According to DFT (LDA), orthorhombic Sc₄As₃S (space group Cmmm) (+2% biaxial strain in the (001) plane) has a theoretical energy gap of 0.00 eV.

At the r²SCAN+D3(BJ) level, monoclinic ZrSn₂S₄Se₂ (space group C2/m) (+1.5% biaxial strain in the (001) plane) shows a theoretical energy gap of 0.54 eV.